Mn₃Ni₃Sn₂ [R3m, no. 160] was studied in r²SCAN, where its total spin moment equals 0.00 μB/formula unit. TlSb2I3 [C2/m] was studied in r²SCAN+rVV10, where its total spin moment equals 0.00 μB/formula unit. Ba₂EuSbO₆ [Fm-3m, no. 225] was studied in PBE+D3, where its total spin moment equals 6.0 μB/formula unit. MgV₂O₄ [I4₁/amd, no. 141] was studied in r²SCAN, where its total spin moment equals 0.00 μB/formula unit. Sc₃Hf₉AsTe₂₃ [P31m, no. 157] was studied in r²SCAN, where its total spin moment equals 0.00 μB/formula unit. Gd₇Ti₈O₂₆ [P1, no. 1] was studied in r²SCAN+U (remark: the magnetic order is undecided), where its total spin moment equals 8.00 μB/formula unit. SiO₂ [I-43m, no. 217] was studied in r²SCAN, where its total spin moment equals 0.00 μB/formula unit. Ni(NO3)2 [P-1] was studied in r²SCAN+U+rVV10 (remark: the magnetic order is undecided), where its total spin moment equals 1.00 μB/formula unit. TaNbO5 [I41md] was studied in r²SCAN, where its total spin moment equals 0.00 μB/formula unit. Mg3HgPo4 [I-42m] was studied in r²SCAN+rVV10, where its total spin moment equals 0.00 μB/formula unit. Within LDA, Ba2RuInO6 [Fm-3m] (remark: not the ground state) is found to have a total spin moment of 3.0 μB/formula unit. Within HSE, Cu₅O₄ [P-1, no. 2] is found to have a total spin moment of 0.00 μB/formula unit.